Computed values

Formula & Space group & System & Functional & Result \\
\hline
monolayer arsenene on RuO2(110) & - & - & r2SCAN+rVV10 & unrelaxed separation energy per unit area 1.48 J m-2; equilibrium interlayer distance deq 1.44 Å; work function Φ of the contact 5.47 eV; vacuum level with the sheet relative to that without it -1.20 eV \\
Mo2PtC & P-3m1 & S substituting for C, 1 in 9 & HSE06 & density of electronic states g(E) within roughly 0.4 eV on either side of the Fermi level 0.567 states/eV per atom \\